DFT results

r2SCAN predicts that orthorhombic Mg2AuGe (Pmmn, #59) has a ρλ product along the least favorable axis of 19.0 ×10⁻¹⁶ Ω m².
r2SCAN predicts that orthorhombic WAlB4 (Immm, #71) has a ρλ product along the least favorable axis of 11.5 ×10⁻¹⁶ Ω m².
r2SCAN gives monoclinic Er3Co2Ge4 (C2/m, #12) a ρλ product along the least favorable axis of 45.2 ×10⁻¹⁶ Ω m².
r2SCAN gives hexagonal NbNi6Ge (P-6m2, #187) a ρλ product along the least favorable axis of 39.0 ×10⁻¹⁶ Ω m².
r2SCAN predicts that tetragonal WFeRh2 (I4/mmm, #139) has a ρλ product along the least favorable axis of 8.79 ×10⁻¹⁶ Ω m² and a charge-current spin polarization P_j of -7 %.
r2SCAN gives tetragonal Hf2Ir (I4/mcm, #140) a ρλ product along the least favorable axis of 17.3 ×10⁻¹⁶ Ω m².
r2SCAN predicts that tetragonal MnIr4CuGa2 (P4/mmm, #123) has a ρλ product along the least favorable axis of 17.1 ×10⁻¹⁶ Ω m².
r2SCAN predicts that tetragonal CaFeRhGe2 (I-4m2, #119) has a ρλ product along the least favorable axis of 47.9 ×10⁻¹⁶ Ω m².
r2SCAN gives tetragonal V14FeRu (P4/mmm, #123) a ρλ product along the least favorable axis of 5.94 ×10⁻¹⁶ Ω m² and a charge-current spin polarization P_j of -12 %.
r2SCAN+rVV10 predicts that trigonal Y2S (P-3m1, #164) has a ρλ product along the least favorable axis of 78.4 ×10⁻¹⁶ Ω m².
r2SCAN+rVV10 gives Ba2IrS (P21/m) a ρλ product along the least favorable axis of 715 ×10⁻¹⁶ Ω m².
r2SCAN predicts that RhPdGe (Pnma) has a ρλ product along the least favorable axis of 28.7 ×10⁻¹⁶ Ω m².
r2SCAN gives monoclinic Dy8Rh5C12 (C2/m, #12) a ρλ product along the least favorable axis of 63.5 ×10⁻¹⁶ Ω m².
r2SCAN predicts that La2Pt4Ga3Sn (P-4m2) has a ρλ product along the least favorable axis of 37.0 ×10⁻¹⁶ Ω m².
r2SCAN predicts that Y2Ir4CuGa3 (P-4m2) has a ρλ product along the least favorable axis of 43.4 ×10⁻¹⁶ Ω m².
r2SCAN predicts that monoclinic BaPd4Ge (C2/m, #12) has a ρλ product along the least favorable axis of 28.5 ×10⁻¹⁶ Ω m².
r2SCAN gives triclinic Au4Ge2Bi3 (P-1, #2) a ρλ product along the least favorable axis of 17.2 ×10⁻¹⁶ Ω m².
r2SCAN gives tetragonal MnFeZn (I4mm, #107) a ρλ product along the least favorable axis of 14.5 ×10⁻¹⁶ Ω m² and a charge-current spin polarization P_j of 63 %.
r2SCAN+rVV10 predicts that Ti2VTe6 (C2/m) has a ρλ product along the least favorable axis of 94.1 ×10⁻¹⁶ Ω m².
r2SCAN gives orthorhombic Ba8InSn2 (Immm, #71) a ρλ product along the least favorable axis of 182 ×10⁻¹⁶ Ω m² and a charge-current spin polarization P_j of 25 %.
r2SCAN gives orthorhombic Cu14ZnAs (Amm2, #38) a ρλ product along the least favorable axis of 14.5 ×10⁻¹⁶ Ω m².
r2SCAN predicts that tetragonal YRhGe3 (I4mm, #107) has a ρλ product along the least favorable axis of 21.7 ×10⁻¹⁶ Ω m².
r2SCAN gives orthorhombic BaPd3In2 (Cmcm, #63) a ρλ product along the least favorable axis of 37.0 ×10⁻¹⁶ Ω m².
r2SCAN+rVV10 gives tetragonal Sr4YS5 (I4/m, #87) a ρλ product along the least favorable axis of 41.5 ×10⁻¹⁶ Ω m².